Pca21 ZrO2(100) on Fd-3m ZnAl2S4(100) by r2SCAN+rVV10 with HSE06 band edges => VBO (film relative to the substrate) -2.06 eV, CBO (film relative to the substrate) 0.03 eV
monoclinic Fe2CuCo2Pt4 in C2/m, monoclinic by EAM (force field) => V/N 12.6 Å³ per atom
double perovskite Sr2LuNbO6 by DFT-HSE06 => V/N 13.7 Å³ per atom
monoclinic Ti3Nb2Si4 in P21/c, monoclinic by DFT-r2SCAN => ε″ (interband, 0.5 eV) 77, ε″ (interband, 0.75 eV) 52, ε″ (interband, 1 eV) 39, ε″ (interband, 1.25 eV) 33, ε″ (interband, 1.5 eV) 28, ε″ (interband, 2 eV) 19